According to DFT-r2SCAN, orthorhombic molybdenum diphosphide(021) surface [Cmc21, orthorhombic] (outermost layer a half layer of P, subsurface P and P) has a work function of 5.56 eV.
At the DFT-r2SCAN level, triclinic Sc4MnZn [P-1, triclinic] shows a mean Bader basin volume (Sc) of 16.3 Å³ and a mean Bader basin volume (Zn) of 31.3 Å³.
At the PBEsol+DMFT level, orthorhombic CoNiAg6 [Cmmm, orthorhombic] shows a largest lasting moment of a d shell in the paramagnet of 1.768 μB and a largest instantaneous moment of a d shell of 1.923 μB.
At the r2SCAN+U level, CaMn2SnO6 [R3] (at 300 K) shows a lattice thermal conductivity (a) of 8.2 W/(m K), a lattice thermal conductivity (b) of 8.2 W/(m K) and a lattice thermal conductivity (c) of 5.9 W/(m K).
According to DFT-HSE06, monoclinic SnGe5Se5Te [P2/m, monoclinic] (at 1 GPa) has a calculated band gap of 0.00 eV.
According to r2SCAN+rVV10, Sr5Sb3F [I4/mcm] (at 300 K) has a frequency below which heat is carried (50%) of 41 cm-1 and a frequency below which heat is carried (90%) of 114 cm-1.
At the DFT-r2SCAN level, tetragonal ordered Zr0.5Ti0.5Zn [P4/mmm, tetragonal] shows a quadrupole coupling size (Ti) of 2.84 MHz, a highest NQR line (Ti) of 0.608 MHz, a field gradient Vzz (Zn) of -0.34 ×10²¹ V/m², a field gradient's asymmetry (Zn) of 0.00, a quadrupole coupling size (Zn) of 0.999 MHz and a highest NQR line (Zn) of 0.300 MHz.
At the DFT-r2SCAN level, orthorhombic scandium monogermanide [Cmcm, orthorhombic] shows a states at the Fermi level of 0.53 per eV per atom.
According to r2SCAN+rVV10 with HSE06 band edges, the orthorhombic SiS2(010)/cubic GaAs(100) interface has a valence offset (film less substrate) of -2.74 eV and a conduction offset (film less substrate) of -0.166 eV.
According to DFT-r2SCAN, rhombohedral ordered Ba0.25Sr0.75Pt2 [R3m, rhombohedral] has an energy of formation of -0.92 eV per atom.
According to DFT-HSE06, tetragonal LiRaPo2 [P4/nmm, tetragonal] has a calculated band gap with spin-orbit coupling of 0.00 eV.
At the DFT-r2SCAN level, Ni3Pt2Al4 [C2/m] shows an energy of formation of -0.75 eV per atom.
According to HSE06 with spin–orbit coupling, holes in As2SeS2 [P21/c] has a Seebeck coefficient at 600 K (doping 1e+18 per cm³) of 664 μV/K, a Seebeck coefficient at 600 K (doping 1e+19 per cm³) of 466 μV/K, a Seebeck coefficient at 600 K (doping 1e+20 per cm³) of 272 μV/K and a Seebeck coefficient at 600 K (doping 1e+21 per cm³) of 106 μV/K.
According to DFT-PBEsol, orthorhombic ScNiP(001) surface [Pnma, orthorhombic] (10.5 Å thin film) has a surface energy of 2.18 J/m².
According to DFT-HSE06, triclinic C3H11NO7P2Zn [P-1, triclinic] has a calculated least direct gap of 6.96 eV and a calculated band gap with spin-orbit coupling of 6.96 eV.
At the r2SCAN+rVV10 with HSE06 band edges level, a silicon-on-gallium substitution (SiGa) in CuAu-ordered GaSb0.5As0.5 [P-4m2, tetragonal] (at the defect's most favorable μ limit) shows a formation energy with Fermi level in mid gap of 0.59 eV.
According to r2SCANh, high-temperature yttrium(III) borohydride has a net moment of 0.00 μB per atom.
At the DFT-r2SCAN level, UOsB4 [Cmmm] shows a calculated band gap with spin-orbit coupling of 0.00 eV.
According to PET-OMat-S (machine-learned potential), W5Cr [P4/mmm] (on the lattice of V5Cr) has a lowest optical phonon at the zone centre (negative if imaginary) of 108.9 cm⁻¹.
According to r2SCAN+rVV10, amorphous Al76Ca13Si11 oxide (remark: a learned potential made the glass) has a density of 2.974 g/cm³, a Young's modulus of 116.621 GPa, a mean coordination of the cations of 4.654, a mean bond length of 1.893 Å and a formation energy of -3.211 eV/atom.
According to r2SCAN with spin–orbit coupling, electrons in triclinic C4H6AgN3O3S [P-1, triclinic] has a highest power factor over relaxation time (300 K) of 7.1 ×10¹⁰ W/(m K² s), a highest power factor over relaxation time (600 K) of 13 ×10¹⁰ W/(m K² s) and a highest power factor over relaxation time (900 K) of 15 ×10¹⁰ W/(m K² s).
According to DFT-HSE06, monoclinic C18H20N6O10 [C2, monoclinic] has a calculated band gap of 2.88 eV.
At the r2SCAN+rVV10 level, rhombohedral CdInSbS [R3m, rhombohedral] (at T = 600 K) shows a lattice thermal conductivity of 2.7 W/(m K), an isotopically pure lattice thermal conductivity of 2.8 W/(m K), a lattice thermal conductivity in 100 nm grains of 1.7 W/(m K), a lattice thermal diffusivity of 2.0 mm²/s, an isochoric heat capacity of 1.36 MJ/(m³ K) and a heat capacity weighted anharmonic linewidth percent of frequency of 4.4.
According to DFT-r2SCAN, monoclinic Ba4PdAu2 [C2/m, monoclinic] has a states at the Fermi level of 0.60 per eV per atom.
At the DFT-r2SCAN level, orthorhombic Ba2AlSi [Amm2, orthorhombic] shows an interband ε2 (3 eV) of 12 and an interband ε2 (5 eV) of 5.4.
According to MS2, hexagonal La5Ge3 [P63/mcm, hexagonal] has a net moment of 0.14 μB per atom.
At the r2SCAN+U level, nickelaustinite (CaNi(AsO4)(OH)) (at T = 600 K) shows a lattice thermal conductivity of 2.1 W/(m K), an isotopically pure lattice thermal conductivity of 2.1 W/(m K), a lattice thermal conductivity in 100 nm grains of 1.9 W/(m K), a lattice thermal diffusivity of 0.64 mm²/s, an isochoric heat capacity of 3.30 MJ/(m³ K) and a heat capacity weighted anharmonic linewidth percent of frequency of 6.1.
At the DFT-r2SCAN level, schafarzikite-type MgSb2O4 shows a bulk over shear modulus of 2.35, a longitudinal sound speed of 4.19 km/s, a transverse sound speed of 2.18 km/s, a mean sound speed of 2.44 km/s, a Debye temperature of 292 K and a minimum lattice thermal conductivity of 0.77 W/(m K).
According to WC, a (11-20) film of RbMgCrBr6 (~10 Å thick, outermost Br replaced by Cl) has an electron affinity of 5.18 eV.
At the r2SCAN with spin–orbit coupling level, rhombohedral Te4O9 [R-3, rhombohedral] shows a valence spin splitting of 0.00 meV, a valence spin splitting coefficient α of 0.00 eV Å, a conduction spin splitting of 0.00 meV and a conduction spin splitting coefficient α of 0.00 eV Å.
At the DFT-r2SCAN level, monoclinic Ba2Mg3F10 [C2/m, monoclinic] shows a distance to the next valence band of 0.00 eV.
At the r2SCAN+rVV10 with HSE06 band edges level, an oxygen-on-tellurium substitution (OTe) in monoclinic BiGaTe [Cm, monoclinic] (under growth conditions most conducive to the defect, on the 2a site at (0.78, 0, 0.21)) shows a formation energy with Fermi level in mid gap of 1.40 eV.